DFT results

- rhombohedral Co2NiAl2 intermetallic (space group R3m): optPBE-vdW (remark: another spin order may be lower) total magnetic moment 1.84 μB/formula unit
- LiTiO(PO4) (space group Aem2): DFT (r2SCAN) total magnetic moment 0.00 μB/formula unit
- orthorhombic magnesium zinc sulfide MgZnS2 (space group Pmc2_1): r2SCANh total magnetic moment 0.00 μB/formula unit
- monoclinic BPN2 (space group P2_1): DFT (r2SCAN) total magnetic moment 0.00 μB/formula unit
- tetragonal hafnium chromium silicide Hf2CrSi2 (space group P4/mbm): DFT (r2SCAN) total magnetic moment 0.00 μB/formula unit
- cubic manganese telluride (space group F-43m): WC (remark: not the ground state) total magnetic moment 4.95 μB/formula unit
- cubic FeCo3 intermetallic (space group Pm-3m): DFT (r2SCAN) total magnetic moment 8.2 μB/formula unit
- Ni2CoTeO6 (space group R3): r2SCAN+U total magnetic moment 0.00 μB/formula unit